- Zn2PN3 (Cmc21), electrons: r2SCAN+SOC Seebeck coefficient at 900 K (doping 1e+18 per cm³) -496 μV/K, Seebeck coefficient at 900 K (doping 1e+19 per cm³) -301 μV/K, Seebeck coefficient at 900 K (doping 1e+20 per cm³) -128 μV/K
- C3 Ca3 Ir1 N3 (P6_3/m), holes: HSE06+SOC Seebeck coefficient at 900 K (doping 1e+18 per cm³) 778 μV/K, Seebeck coefficient at 900 K (doping 1e+19 per cm³) 609 μV/K, Seebeck coefficient at 900 K (doping 1e+20 per cm³) 410 μV/K, Seebeck coefficient at 900 K (doping 1e+21 per cm³) 207 μV/K
- K1 O12 P1 S2 Sb2 (P-1), holes: r2SCAN+SOC (remark: The holes are so heavy that they may hop rather than move in bands, which the calculation assumes) Seebeck coefficient at 900 K (doping 1e+18 per cm³) 784 μV/K, Seebeck coefficient at 900 K (doping 1e+19 per cm³) 586 μV/K, Seebeck coefficient at 900 K (doping 1e+20 per cm³) 387 μV/K, Seebeck coefficient at 900 K (doping 1e+21 per cm³) 187 μV/K
- rubidium selenide (Rb2Se2) (P-62m), holes: HSE06+SOC Seebeck coefficient at 900 K (doping 1e+18 per cm³) 786 μV/K, Seebeck coefficient at 900 K (doping 1e+19 per cm³) 588 μV/K, Seebeck coefficient at 900 K (doping 1e+20 per cm³) 391 μV/K, Seebeck coefficient at 900 K (doping 1e+21 per cm³) 200 μV/K
- yttrium zinc sulfide (Y2ZnS4) (Fd-3m), holes: HSE06+SOC Seebeck coefficient at 900 K (doping 1e+18 per cm³) 724 μV/K, Seebeck coefficient at 900 K (doping 1e+19 per cm³) 526 μV/K, Seebeck coefficient at 900 K (doping 1e+20 per cm³) 331 μV/K, Seebeck coefficient at 900 K (doping 1e+21 per cm³) 152 μV/K
- potassium copper arsenide (K3Cu3As2) (R-3m), electron transport: HSE06+SOC Seebeck coefficient at 900 K (doping 1e+18 per cm³) -672 μV/K, Seebeck coefficient at 900 K (doping 1e+19 per cm³) -474 μV/K, Seebeck coefficient at 900 K (doping 1e+20 per cm³) -280 μV/K, Seebeck coefficient at 900 K (doping 1e+21 per cm³) -115 μV/K
- Zr2O(PO4)2 (Cmce), electrons: r2SCAN+SOC Seebeck coefficient at 900 K (doping 1e+18 per cm³) -778 μV/K, Seebeck coefficient at 900 K (doping 1e+19 per cm³) -579 μV/K, Seebeck coefficient at 900 K (doping 1e+20 per cm³) -381 μV/K, Seebeck coefficient at 900 K (doping 1e+21 per cm³) -179 μV/K
- Ag4ZrSe4 (I-42m), electrons: HSE06+SOC Seebeck coefficient at 900 K (doping 1e+18 per cm³) -506 μV/K, Seebeck coefficient at 900 K (doping 1e+19 per cm³) -311 μV/K, Seebeck coefficient at 900 K (doping 1e+20 per cm³) -136 μV/K